Simulation summary

defect chalcopyrite ZnGa$_2$Se$_4$ (I-4) by PET-OMAD-S (machine-learned potential) -> cell volume 329.1 Å³, number of formula units Z 2
YbMnIn$_5$ (P4/mmm) by PBEsol -> unit cell volume 157.4 Å³, number of atoms in the cell 7, volume per atom 22.49 Å³
La$_6$MgO$_4$(PO$_4$)$_4$ (P-1) by HSE06 -> cell volume 423.8 Å³, number of atoms in the cell 31
LiIrNiGa (F-43m) by PBEsol -> unit cell volume 194.2 Å³, number of formula units Z 4, volume per atom 12.14 Å³